DFT results

At the r2SCAN+rVV10 level, InSrBaO<sub>3</sub>Cl (space group P4/nmm, No. 129) shows an average volume per atom of 17.9 Å³/atom.